First-principles data

* MoTa2W3 (P-3m1): DFT (PBEsol) lowest zone-centre optic mode frequency (negative when imaginary) 143.9 cm-1, phonon resistivity ρ_ph perpendicular to c at T = 300 K 3.934 μΩ·cm, phonon-limited resistivity along the c axis at 300 K 3.862 μΩ·cm, electron-phonon mass enhancement parameter λ 0.195, electronic mean free path ℓ at 300 K 22.87 nm